Nb3S4 [No. 176], S 2p core electrons, reference: 2H-TaS2, in space group 194 by r2SCAN -> binding energy with respect to E_F 161.86 eV, core-level binding energy shift 1.05 eV, initial-state shift 0.99 eV, final-state screening contribution to the chemical shift 0.06 eV
Al3Fe2Si [No. 227], Al 2p core electrons, reference: aluminium, in space group 225 by r2SCAN -> binding energy with respect to E_F 72.71 eV, core-level binding energy shift 0.01 eV, initial-state shift -0.31 eV, final-state screening contribution to the chemical shift 0.31 eV
AlNZr3 [No. 63], Zr 3d5/2 core electrons by HSE06 -> binding energy with respect to E_F 177.92 eV
N4TiW3 [No. 221], N 1s core electrons, reference: TiN, in space group 225 by r2SCAN -> binding energy with respect to E_F 398.25 eV, core-level binding energy shift 1.08 eV, initial-state shift 1.26 eV, final-state screening contribution to the chemical shift -0.18 eV
hexagonal OZr, Zr 3d core electrons, reference: zirconium, in space group 194 by r2SCAN -> binding energy with respect to E_F 180.29 eV, core-level binding energy shift 1.49 eV, initial-state shift 1.21 eV, final-state screening contribution to the chemical shift 0.28 eV
hexagonal Ge2Sb2Te5 [No. 164], Te 3d core electrons, reference: NiTe2, in space group 164 by r2SCAN -> binding energy with respect to E_F 572.95 eV, core-level binding energy shift 0.33 eV, initial-state shift 0.04 eV, final-state screening contribution to the chemical shift 0.30 eV